We ran r²SCAN on Sc2ZrNbN4 (P2/m) and found that its daylight through a 10 nm film is 65 %, its width of hyperbolic range is 0.08 eV and its mean interband ε2 from 800 to 2500 nm is 15.
We ran r²SCAN+rVV10 on Ba5P5I3 (C2/m, no. 12) and found that its daylight through a 10 nm film is 76 %, its width of hyperbolic range is 0.52 eV and its mean interband ε2 from 800 to 2500 nm is 0.71.
When CaAuSi (P63/mmc, no. 194) is calculated with r²SCAN, the daylight through a 10 nm film is 40 %, the width of hyperbolic range is 0.09 eV and the mean interband ε2 from 800 to 2500 nm is 16.
When MgHf3Zr4N8 (R-3m, no. 166) is calculated with r²SCAN, the daylight through a 10 nm film is 72 %, the width of hyperbolic range is 0.00 eV and the mean interband ε2 from 800 to 2500 nm is 21.